Q: What does r2SCAN give for amorphous Si60Al40 oxide (remark: a learned potential made the glass)?
A: The static relative permittivity is 4.720.

Q: What does r2SCAN give for amorphous Al75Si16Y9 oxynitride with 39% N (remark: a learned potential made the glass)?
A: The static relative permittivity is 10.019.

Task: estimate the r2SCAN result for a-Se-Ge-Sb (25 at.% Ge and 16 at.% Sb, balance Se) (remark: a learned potential made the glass).
Answer: static relative permittivity 15.315

Task: estimate the r2SCAN result for a-Zr-La-O (cation ratio Zr:La = 95:5) (remark: a learned potential made the glass).
Answer: static relative permittivity 24.826

Q: What does r2SCAN give for amorphous Si94La6 oxynitride with 83% N (remark: a learned potential made the glass)?
A: The static relative permittivity is 8.958.

Q: What does r2SCAN give for a-Si-Ca-O (cation ratio Si:Ca = 85:15) (remark: a learned potential made the glass)?
A: The static relative permittivity is 5.205.

Task: estimate the r2SCAN result for a-Si23.3Al13.1O58.5N5.1 (remark: a learned potential made the glass).
Answer: static relative permittivity 5.666

Task: estimate the r2SCAN result for a-Ti-Ba-O (cation ratio Ti:Ba = 79:21) (remark: a learned potential made the glass).
Answer: static relative permittivity 23.585

Task: estimate the r2SCAN result for a-Ta-Y-Hf-Zr-O (cation ratio Ta:Y:Hf:Zr = 59:27:7:7) (remark: a learned potential made the glass).
Answer: static relative permittivity 21.779

Q: What does r2SCAN give for a-Hf-Y-Al-La-O (cation ratio Hf:Y:Al:La = 31:26:24:19) (remark: a learned potential made the glass)?
A: The static relative permittivity is 16.963.

Task: estimate the r2SCAN result for a-Si-Ca-O (cation ratio Si:Ca = 74:26) (remark: a learned potential made the glass).
Answer: static relative permittivity 5.758

Task: estimate the r2SCAN result for a-La-Zr-O (cation ratio La:Zr = 58:42) (remark: a learned potential made the glass).
Answer: static relative permittivity 24.653